First-principles data

- orthorhombic Mo2ZrN (Cmmm, #65), on the lattice of Hf2ZrN: DFT (r2SCAN) lowest optical phonon frequency at Γ (imaginary shown as negative) 61.71 cm-1
- orthorhombic Sc3Pt (Pnma, #62): DFT (r2SCAN) density of states at the Fermi energy including spin-orbit interaction 1.12 per eV per atom, cohesion energy calculated with SO coupling 5.06 eV atom⁻¹
- hexagonal Hf3CoIrCuAl3 (P-6, #174): DFT (r2SCAN) B0 159 GPa
- triclinic SnC5ONH4SCl (P-1, #2): r²SCAN+rVV10 hull distance 376 meV atom⁻¹, cohesive energy Ec 4.72 eV atom⁻¹, theoretical density 2.47 g/cm3, energy of formation including the spin-orbit interaction -0.190 eV atom⁻¹
- tetragonal NiCoCrO4 (P41, #76): hybrid DFT (HSE06) max abs(m) in Cr atomic spheres 2.44 Bohr magnetons, max abs(m) in Ni atomic spheres 1.66 Bohr magnetons
- K3In2Sb3 (Cmcm): r²SCAN+rVV10 VBM-referenced center of mass of the occupied Sb 5s partial DOS -8.88 eV, number of electrons in occupied 5p states per Sb atom 3.9, VBM-referenced center of mass of the occupied Sb 5p partial DOS -2.02 eV
- NbPt12Sn3 (P4/mmm): DFT (r2SCAN) L* value 82, a* -1, CIELAB b* 1, chroma C* 2
- chalcopyrite-type CuPN2, -3.6% uniaxial strain along [001]: DFT (LDA) average volume per atom 9.2 Å3/atom
- monolayer Sb2Te2Se stacked on monolayer molybdenum ditelluride: r²SCAN+rVV10 with HSE06 band edges conduction band discontinuity ΔEc (positive if higher in Sb2Te2Se) -0.691 eV
- B2 VRu (Pm-3m): DFT (r2SCAN) mean force-constant self-term for V 134 N/m, mean force-constant self-term for Ru 129 N/m
- hexagonal hafnium diboride (0001) on top of orthorhombic calcium sulfate (001): r²SCAN+rVV10 with HSE06 band edges (remark: this method failed a lab check: a barrier's change between two metals on one substrate) Schottky barrier to the conduction band 2.73 eV, Schottky barrier to the valence band 5.49 eV
- C26H18N8O6 (P-1): r²SCAN+rVV10 hole effective mass mh* at 5° from [100] 14 mₑ
- FeNi (R-3m): DFT (r2SCAN) formation energy 0.00 eV atom⁻¹
- orthorhombic KGdF4: r²SCAN shifted to the HSE06 gap refractive index along the a axis at 589 nm 1.49, b-axis refractive index at 589 nm 1.50, refractive index along the c axis at 589 nm 1.50
- BeSiN2 (Pmc21), neutral N vacancy, N-rich: DFT (r2SCAN) defect formation enthalpy ΔHf 6.27 eV
- tetragonal Bi2Te (I41/amd, #141): r²SCAN+rVV10 elastic stiffness C11 61.5 GPa, elastic stiffness C12 33.2 GPa, elastic stiffness C13 42.6 GPa, elastic stiffness C33 105 GPa, elastic stiffness C44 25.9 GPa, elastic stiffness C66 23.0 GPa